{"compound": "HgAg2SiTe3Se", "space_group": "Cm, monoclinic", "method": "r2SCAN+rVV10 and r2SCAN", "strongest infrared line [cm-1]": 411, "strongest infrared line's intensity [km/mol]": 374, "total infrared intensity [km/mol]": 1319, "highest polar longitudinal frequency [cm-1]": 421}
{"compound": "VB2F8", "space_group": "C2/m, monoclinic", "method": "r2SCAN+U+rVV10 and HSE06", "strongest infrared line [cm-1]": 974, "strongest infrared line's intensity [km/mol]": 1568, "total infrared intensity [km/mol]": 4351, "highest polar longitudinal frequency [cm-1]": 1330}
{"compound": "SrBa3F8", "space_group": "I4/mmm, tetragonal", "method": "r2SCAN", "strongest infrared line [cm-1]": 191, "strongest infrared line's intensity [km/mol]": 1686, "total infrared intensity [km/mol]": 2605, "highest polar longitudinal frequency [cm-1]": 351}
{"compound": "MnMg3Se4", "space_group": "Pmn21, orthorhombic", "method": "r2SCAN+rVV10 and HSE06", "strongest infrared line [cm-1]": 268, "strongest infrared line's intensity [km/mol]": 556, "total infrared intensity [km/mol]": 2065, "highest polar longitudinal frequency [cm-1]": 337}
{"compound": "Ag2BaGeSe2S2", "space_group": "C2, monoclinic", "method": "r2SCAN+rVV10 and r2SCAN", "strongest infrared line [cm-1]": 385, "strongest infrared line's intensity [km/mol]": 384, "total infrared intensity [km/mol]": 1628, "highest polar longitudinal frequency [cm-1]": 405}
{"compound": "NdKGeS4", "space_group": "P21, monoclinic", "method": "r2SCAN+rVV10 and r2SCAN", "strongest infrared line [cm-1]": 233, "strongest infrared line's intensity [km/mol]": 309, "total infrared intensity [km/mol]": 1887, "highest polar longitudinal frequency [cm-1]": 444}
{"compound": "Li2VO(SO4)2", "space_group": "I4cm", "method": "r2SCAN+U and HSE06", "strongest infrared line [cm-1]": 961, "strongest infrared line's intensity [km/mol]": 3497, "total infrared intensity [km/mol]": 9423, "highest polar longitudinal frequency [cm-1]": 1346}
{"compound": "SrB4S7", "space_group": "Pmn21, orthorhombic", "method": "r2SCAN", "strongest infrared line [cm-1]": 661, "strongest infrared line's intensity [km/mol]": 837, "total infrared intensity [km/mol]": 4812, "highest polar longitudinal frequency [cm-1]": 783}
{"compound": "ZrCa2Si4O12", "space_group": "P21/m, monoclinic", "method": "r2SCAN", "strongest infrared line [cm-1]": 910, "strongest infrared line's intensity [km/mol]": 2071, "total infrared intensity [km/mol]": 16670, "highest polar longitudinal frequency [cm-1]": 1199}
{"compound": "Tl2Ti4O9", "space_group": "C2/m", "method": "r2SCAN", "strongest infrared line [cm-1]": 425, "strongest infrared line's intensity [km/mol]": 4875, "total infrared intensity [km/mol]": 22009, "highest polar longitudinal frequency [cm-1]": 922}
{"compound": "Dy4Ba3O9", "space_group": "R32, rhombohedral", "method": "r2SCAN", "strongest infrared line [cm-1]": 239, "strongest infrared line's intensity [km/mol]": 3216, "total infrared intensity [km/mol]": 12651, "highest polar longitudinal frequency [cm-1]": 672}
{"compound": "CaSrTe2", "space_group": "R-3m, rhombohedral", "method": "r2SCAN+rVV10 and r2SCAN", "strongest infrared line [cm-1]": 153, "strongest infrared line's intensity [km/mol]": 494, "total infrared intensity [km/mol]": 844, "highest polar longitudinal frequency [cm-1]": 217}
{"compound": "MnSbS2Cl", "space_group": "Pnma, orthorhombic", "method": "r2SCAN+rVV10 and PBEsol+U", "strongest infrared line [cm-1]": 124, "strongest infrared line's intensity [km/mol]": 833, "total infrared intensity [km/mol]": 2406, "highest polar longitudinal frequency [cm-1]": 341}
{"compound": "Ag2HgSnS4", "space_group": "Pmn21", "method": "r2SCAN+rVV10 and r2SCAN", "strongest infrared line [cm-1]": 325, "strongest infrared line's intensity [km/mol]": 344, "total infrared intensity [km/mol]": 2086, "highest polar longitudinal frequency [cm-1]": 360}
{"compound": "SrO2", "space_group": "I4/mmm, tetragonal", "method": "r2SCAN", "strongest infrared line [cm-1]": 210, "strongest infrared line's intensity [km/mol]": 579, "total infrared intensity [km/mol]": 848, "highest polar longitudinal frequency [cm-1]": 401}
{"compound": "SrB2F8", "space_group": "P-3m1, trigonal", "method": "r2SCAN+rVV10 and r2SCAN", "strongest infrared line [cm-1]": 993, "strongest infrared line's intensity [km/mol]": 3018, "total infrared intensity [km/mol]": 4739, "highest polar longitudinal frequency [cm-1]": 1248}
{"compound": "KFeS2", "space_group": "C2/c", "method": "r2SCAN and HSE06", "strongest infrared line [cm-1]": 310, "strongest infrared line's intensity [km/mol]": 348, "total infrared intensity [km/mol]": 724, "highest polar longitudinal frequency [cm-1]": 401}
{"compound": "PtGeSeS2", "space_group": "C2/m, monoclinic", "method": "r2SCAN+rVV10 and r2SCAN", "strongest infrared line [cm-1]": 353, "strongest infrared line's intensity [km/mol]": 215, "total infrared intensity [km/mol]": 647, "highest polar longitudinal frequency [cm-1]": 415}
{"compound": "CuCaN", "space_group": "P42/mmc, tetragonal", "method": "r2SCAN", "strongest infrared line [cm-1]": 726, "strongest infrared line's intensity [km/mol]": 1814, "total infrared intensity [km/mol]": 2678, "highest polar longitudinal frequency [cm-1]": 784}
{"compound": "UPb2CaO6", "space_group": "P21/c, monoclinic", "method": "r2SCAN", "strongest infrared line [cm-1]": 454, "strongest infrared line's intensity [km/mol]": 1164, "total infrared intensity [km/mol]": 9113, "highest polar longitudinal frequency [cm-1]": 649}
{"compound": "Al2Cs2Si3O10", "space_group": "Fdd2, orthorhombic", "method": "r2SCAN", "strongest infrared line [cm-1]": 962, "strongest infrared line's intensity [km/mol]": 1262, "total infrared intensity [km/mol]": 10407, "highest polar longitudinal frequency [cm-1]": 1128}
{"compound": "TlCu(SO4)(OH)", "space_group": "P21/m", "method": "r2SCAN+rVV10 and HSE06", "strongest infrared line [cm-1]": 1150, "strongest infrared line's intensity [km/mol]": 898, "total infrared intensity [km/mol]": 5207, "highest polar longitudinal frequency [cm-1]": 3665}
{"compound": "Hf2Ni2AlSb", "space_group": "I-42d", "method": "r2SCAN", "strongest infrared line [cm-1]": 224, "strongest infrared line's intensity [km/mol]": 434, "total infrared intensity [km/mol]": 1812, "highest polar longitudinal frequency [cm-1]": 318}
{"compound": "RbBiO2", "space_group": "C2/c", "method": "r2SCAN", "strongest infrared line [cm-1]": 225, "strongest infrared line's intensity [km/mol]": 1084, "total infrared intensity [km/mol]": 2192, "highest polar longitudinal frequency [cm-1]": 593}
{"compound": "NiDy2BaO5", "space_group": "Immm, orthorhombic", "method": "r2SCAN+U and HSE06", "strongest infrared line [cm-1]": 315, "strongest infrared line's intensity [km/mol]": 1607, "total infrared intensity [km/mol]": 6355, "highest polar longitudinal frequency [cm-1]": 807}
{"compound": "Y2GeO5", "space_group": "P21/c", "method": "r2SCAN", "strongest infrared line [cm-1]": 363, "strongest infrared line's intensity [km/mol]": 706, "total infrared intensity [km/mol]": 5915, "highest polar longitudinal frequency [cm-1]": 851}
{"compound": "ThTe3", "space_group": "P21/m", "method": "r2SCAN+rVV10 and r2SCAN", "strongest infrared line [cm-1]": 120, "strongest infrared line's intensity [km/mol]": 203, "total infrared intensity [km/mol]": 385, "highest polar longitudinal frequency [cm-1]": 190}
{"compound": "Ba3(BO3)(PO4)", "space_group": "P63mc", "method": "r2SCAN", "strongest infrared line [cm-1]": 1196, "strongest infrared line's intensity [km/mol]": 2831, "total infrared intensity [km/mol]": 7963, "highest polar longitudinal frequency [cm-1]": 1256}
{"compound": "SbSeI", "space_group": "Pnma, orthorhombic", "method": "r2SCAN+rVV10 and r2SCAN", "strongest infrared line [cm-1]": 40, "strongest infrared line's intensity [km/mol]": 438, "total infrared intensity [km/mol]": 832, "highest polar longitudinal frequency [cm-1]": 223}
{"compound": "VZr2Ba3O9", "space_group": "C2/m, monoclinic", "method": "r2SCAN+U and HSE06", "strongest infrared line [cm-1]": 202, "strongest infrared line's intensity [km/mol]": 3901, "total infrared intensity [km/mol]": 23154, "highest polar longitudinal frequency [cm-1]": 791}
{"compound": "KSbP2Se6", "space_group": "P21, monoclinic", "method": "r2SCAN+rVV10 and r2SCAN", "strongest infrared line [cm-1]": 517, "strongest infrared line's intensity [km/mol]": 407, "total infrared intensity [km/mol]": 2125, "highest polar longitudinal frequency [cm-1]": 529}
{"compound": "brannerite-type V2ZnO6", "method": "r2SCAN", "strongest infrared line [cm-1]": 523, "strongest infrared line's intensity [km/mol]": 4559, "total infrared intensity [km/mol]": 11124, "highest polar longitudinal frequency [cm-1]": 987}